Calculated properties

Calculations on La2PoI2 (P-3m1) with r²SCAN+rVV10 yield a total spin moment per formula unit of 0.00 μB. Calculations on Zr2Sb2H (P-4m2) with r²SCAN+rVV10 yield a total spin moment per formula unit of 0.00 μB.